First-principles data

| Crystal | Symmetry | Theory | Remark | Result |
|---|---|---|---|---|
| ScCaCs2I6 | #44 | r2SCAN+rVV10 | - | M_tot 0.00 μB per formula unit |
| CoPb2SbO6 | #225 | WC | doubtful: the cells may be in different spin or electronic states, so their differences needn't come from the stated change; another spin order may be lower | magnetic moment 3.85 μB/formula unit |
| Au2FeCoF12 | P-1 | HSE06 hybrid DFT | another spin order may be lower | total magnetic moment 9.00 μB per formula unit |
| YNaFr2F6 | #225 | HSE06 hybrid DFT | - | net moment 0.00 μB/formula unit |
| LaMnSb2 | P4/nmm | PBEsol+SOC | - | magnetic moment 0.00 μB/formula unit |
| IrCa2O4 | #55 | r2SCAN meta-GGA | - | total magnetic moment per formula unit 0.00 μB |
| NiAs-type TiTe | #194 | DFT (PBE) | - | magnetic moment 0.00 μB/formula unit |
| La2GeTe7 | #35 | vdW-DF-cx | - | magnetic moment 0.00 μB/formula unit |
| Ni5Ge | #10 | HSE06 hybrid DFT | doubtful: the cells may be in different spin or electronic states, so their differences needn't come from the stated change; another spin order may be lower | M_tot per f.u. 3.37 μ_B |
| Cu2CoAl3 | P4/mmm | r2SCAN meta-GGA | - | total magnetic moment 0.70 μB/formula unit |
| Ag2Al4AsPS4 | Pmc21 | r2SCAN meta-GGA | - | magnetic moment 0.00 μB/formula unit |
| Sn4CoFe | #97 | DFT (PBEsol) | other calculations of this phase find no net moment | total magnetic moment 1.06 μB per formula unit |
| RuLaBa2O6 | #12 | PBE0 | other calculations of this phase find no net moment | total magnetic moment 3.0 μB/formula unit |
| PtHfSi | #62 | DFT-LDA | - | M_tot per f.u. 0.00 μ_B |
| Sn3Be8RhSi4As16 | #82 | r2SCAN meta-GGA | - | magnetic moment 0.00 μB per formula unit |
| WMo2B3 | Cmcm | r2SCAN meta-GGA | - | total magnetic moment 0.00 μB/formula unit |
| BaBr2O6 | #15 | HSE06 hybrid DFT | - | total spin moment 0.00 μB per formula unit |
| V12Ga3Ge | Pmmm | r2SCAN meta-GGA | - | magnetic moment per formula unit 5.47 μB |
| Sr(OH)F·2H2O | #36 | r2SCAN+rVV10 | - | total spin moment 0.00 μB/formula unit |
| WMo2Te6 | R3m | HSE06+D3 | - | M_tot 0.00 μB per formula unit |
| InHf2N | #194 | HSE06 hybrid DFT | - | total spin moment 0.00 μB/formula unit |
| Ti5Rh6Al | Immm | r2SCAN meta-GGA | the magnetic order is undecided | magnetic moment 0.00 μB/formula unit |
| RhTa3H | #40 | r2SCAN+rVV10 | - | net magnetic moment 0.00 μB/formula unit |
| CdHgSO3F4 | #4 | HSE06+D3 | - | net magnetic moment 0.00 μB/formula unit |